{"formula": "beta-dipotassium chromate", "xc": "r2SCAN", "m_h* (∥ b) [mₑ]": 4.1, "hole eff. mass (a direction) [mₑ]": 7.5, "m*_h,∥c [mₑ]": 8.2}
{"formula": "NaLiScCl5 (sodium lithium scandium chloride)", "sg": "C2/c, no. 15", "xc": "r2SCAN+rVV10", "effective mass of holes at 12° to the c-axis [mₑ]": 1.7, "hole effective mass at 12° from the normal to the bc plane [mₑ]": 4.9, "m_h* (∥ b) [mₑ]": 5.6}
{"formula": "BaGeP2", "sg": "C2/c, no. 15", "xc": "r2SCAN+rVV10", "m_h* (∥ b) [mₑ]": 0.92, "hole effective mass at 3° from the normal to the bc plane [mₑ]": 0.93, "effective mass of holes at 3° to the c-axis [mₑ]": 3.8}
{"formula": "Mg3AsN", "sg": "P4/mbm, no. 127", "xc": "r2SCAN", "in-plane (ab) hole effective mass [mₑ]": 0.46, "m*_h,∥c [mₑ]": 0.95}
{"formula": "MgNi2O3 (magnesium nickel oxide)", "sg": "Immm, no. 71", "xc": "r2SCAN+U", "m_h* (∥ b) [mₑ]": 0.96, "hole eff. mass (a direction) [mₑ]": 2.7, "m*_h,∥c [mₑ]": 3.9}
{"formula": "YPSe3S", "sg": "P-1, no. 2", "xc": "r2SCAN+rVV10", "effective hole mass along a direction 4 degrees from the crystallographic b axis [mₑ]": 1.4, "m*_h (5° off [10−1]) [mₑ]": 2.2, "m*_h (11° off [101]) [mₑ]": 3.7}
{"formula": "C7H8O2S", "sg": "P-1, no. 2", "xc": "r2SCAN+rVV10", "m*_h (19° off [11−1]) [mₑ]": 2.3, "effective mass of holes at 12° to the a-axis [mₑ]": 4.3, "m*_h (12° off [011]) [mₑ]": 29}
{"formula": "RbSeO3F", "sg": "Pnma, no. 62", "xc": "r2SCAN", "m_h* (∥ b) [mₑ]": 14, "hole eff. mass (a direction) [mₑ]": 19, "m*_h,∥c [mₑ]": 21}